First-principles data

Calculations on monoclinic Ti3W2ReSi12 (P2) with DFT (r2SCAN) yield a total spin moment of 0.00 μB per formula unit.
With r2SCAN+U, we obtain for monoclinic Y2MnFeO6 (P21/c) a total magnetic moment of 0.00 μB per formula unit.
With hybrid DFT (HSE06), we obtain for orthorhombic Y3Co3Sn (Cmcm) (remark: another spin order may be lower) a net moment of 3.74 μB/formula unit.
With rVV10, we obtain for CrPd12 (Im-3) (remark: not the ground state) a magnetic moment per formula unit of 0.90 μB.
Calculations on tetragonal HfFe4B4 (P42/nmc) with DFT (r2SCAN) yield a net moment per formula unit of 0.00 μB.
With DFT (r2SCAN), we obtain for orthorhombic Mo2O3 (Pbcn) a magnetic moment of 0.00 μB per formula unit.
With DFT (r2SCAN), we obtain for cubic LaB12 (Fm-3m) a magnetic moment per formula unit of 0.00 μB.
With hybrid DFT (HSE06), we obtain for tetragonal Ba2PdHfO5 (P4/mmm) a total magnetic moment of 0.00 μB/formula unit.
With DFT (r2SCAN), we obtain for orthorhombic Cu3AsS4 a magnetic moment per formula unit of 0.00 μB.
Calculations on tetragonal Fe8Si (I4/mmm) with HISS yield a total spin moment of 22.02 μB/formula unit.
Calculations on tetragonal CaN4 (P4/mbm) with DFT (r2SCAN) yield a total spin moment per formula unit of 0.00 μB.
Calculations on hexagonal LaIr5 (P6/mmm) with DFT-PBE yield a magnetic moment per formula unit of 0.00 μB.